DFT results

Crystal & Space group & Method & Result \\
\hline
SiGe$_4$ & R$\bar{3}$m & GFN1-xTB (tight binding) & conventional cell volume (hexagonal axes) 713.9 Å³; number of formula units Z 6; volume per atom 23.80 Å³ \\
MgTi$_5$Pt$_6$ intermetallic & Immm & r2SCAN meta-GGA & conventional cell volume (24 atoms) 370.1 Å³; volume per atom 15.42 Å³ \\
RuB$_4$ (ruthenium tetraboride) & P4$_2$/nmc & HSE06 hybrid DFT & conventional cell volume (10 atoms) 76.70 Å³; volume per atom 7.670 Å³ \\
rock-salt InAs & Fm-3m & r2SCAN meta-GGA & conventional cell volume (Z = 4) 183.9 Å³; volume per atom 22.98 Å³ \\